LiAgCl2 (space group #123)
functional: GGA-PBE
unit cell volume (4 atoms): 82.82 Å³

RhCuGe2 (space group #26)
functional: r2SCAN meta-GGA
unit cell volume (8 atoms): 119.6 Å³
volume per atom: 14.95 Å³

Ta5Ge3 (space group #140)
functional: GGA-PBE
unit cell volume (32 atoms): 537.9 Å³
volume per atom: 16.81 Å³

NaYF4 (space group #166)
functional: DFT-LDA
unit cell volume (hexagonal axes): 231.8 Å³
number of formula units Z: 3

Ag2CuIn (space group #123)
functional: MACE-MPA-0 (machine-learned potential)
unit cell volume: 69.99 Å³
number of formula units Z: 1

Ba2SrCdS4 (space group Cmmm)
functional: GGA-PBEsol
unit cell volume: 449.0 Å³
number of formula units Z: 2

Ba7PtAg4 (space group #8)
functional: r2SCAN meta-GGA
unit cell volume (24 atoms): 1008 Å³

Zr3N2O3 (space group Cmc21)
functional: MACE-MPA-0 (machine-learned potential)
unit cell volume: 473.7 Å³
number of formula units Z: 4

ZrPd5 (space group #65)
functional: HSE06 hybrid DFT
unit cell volume (Z = 2): 188.0 Å³

Y2InN (space group #63)
functional: r2SCAN meta-GGA
unit cell volume: 328.2 Å³
number of formula units Z: 4

BaSrZn2O2Se2 (space group #156)
functional: r2SCAN meta-GGA
unit cell volume: 174.6 Å³
number of formula units Z: 1

garnet-type Cd3Ga2Ge3O12
functional: r2SCAN meta-GGA
unit cell volume (160 atoms): 1822 Å³